DFT results

Cu4Ag3 [I4/mmm]
functional: r2SCAN
bulk modulus K: 128 GPa

HfNb$_3$CN$_3$ [Pm$\bar{3}$m, No. 221]
functional: HSE06
bulk modulus K: 324 GPa

Cu$_6$AlSi [P$\bar{6}$m2, No. 187]
functional: r2SCAN
bulk modulus K: 157 GPa

Ta$_3$VMn$_2$ [P4/mmm, No. 123]
functional: r2SCAN
bulk modulus K: 212 GPa

Ru$_2$IrCuAl$_2$ [P4/mmm, No. 123]
functional: BEEF-vdW
bulk modulus K: 204 GPa

Sm$_2$MgSe$_4$ [Fd$\bar{3}$m, No. 227]
functional: r2SCAN+rVV10
bulk modulus K: 56 GPa

Mn$_3$Ta$_2$O$_8$ [I4$_1$/a, No. 88]
functional: r2SCAN+U
bulk modulus K: 137 GPa

Cd$_3$MgSTe$_3$ [R3m, No. 160]
functional: PBEsol
bulk modulus K: 43 GPa

Ti$_6$PdAs$_2$ [P$\bar{6}$2m, No. 189]
functional: r2SCAN
bulk modulus K: 146 GPa

C$_{10}$H$_8$Cl$_2$N$_2$S$_2$Sn [C2/c, No. 15]
functional: r2SCAN+rVV10
bulk modulus K: 11 GPa

NdZn$_5$ [P6/mmm, No. 191]
functional: r2SCAN
bulk modulus K: 87 GPa

MgPd6Au [P4/mmm]
functional: r2SCAN
bulk modulus K: 161 GPa

Zn$_{16}$SbSe$_{15}$ [Cm, No. 8]
functional: PBEsol
bulk modulus K: 63 GPa

MnFeRuGa [Cm, No. 8]
functional: r2SCAN
bulk modulus K: 163 GPa

Na2PdCl4 [P4/ncc]
functional: r2SCAN
bulk modulus K: 19 GPa

AgMg(CO$_3$)$_2$ [P$\bar{1}$, No. 2]
functional: r2SCAN
bulk modulus K: 94 GPa

LiCa$_7$Mg$_{16}$F$_{48}$ [C2, No. 5]
functional: r2SCAN
bulk modulus K: 62 GPa

ZrSnO4 [Pmmm]
functional: r2SCAN
bulk modulus K: 209 GPa

Zr2TaSi2 [P4/mbm]
functional: PBEsol
bulk modulus K: 168 GPa

La$_8$GeSe$_7$ [Fm$\bar{3}$m, No. 225]
functional: r2SCAN+rVV10
bulk modulus K: 73 GPa

gallium monoxide [P4$_1$2$_1$2, No. 92]
functional: r2SCAN
bulk modulus K: 101 GPa

MoIrCu$_4$ [F$\bar{4}$3m, No. 216]
functional: PBEsol
bulk modulus K: 239 GPa

(PH$_4$)Br·3HF [R3, No. 146]
functional: r2SCAN+rVV10
bulk modulus K: 13 GPa

Mg$_3$NbAu$_4$ [P4/mmm, No. 123]
functional: HSE06
bulk modulus K: 106 GPa

RuIr2Zn9 [R-3m]
functional: r2SCAN
bulk modulus K: 156 GPa

NaRbBi$_2$O$_4$ [C2, No. 5]
functional: SevenNet-0 (machine-learned potential)
bulk modulus K: 15 GPa

Ba$_3$Be$_4$Si$_4$B$_4$O$_{21}$ [Pc, No. 7]
functional: r2SCAN
bulk modulus K: 115 GPa

Nb$_4$V$_{12}$SiB$_9$ [P4/mcc, No. 124]
functional: r2SCAN
bulk modulus K: 247 GPa

rock-salt yttrium arsenide
functional: r2SCAN
bulk modulus K: 82 GPa

LiHf4InC2 [P-6m2]
functional: SevenNet-0 (machine-learned potential)
bulk modulus K: 95 GPa

CdZnSb$_3$As [P2$_1$/c, No. 14]
functional: r2SCAN
bulk modulus K: 43 GPa

Zr$_2$AuAl$_2$ [P4/mbm, No. 127]
functional: r2SCAN
bulk modulus K: 127 GPa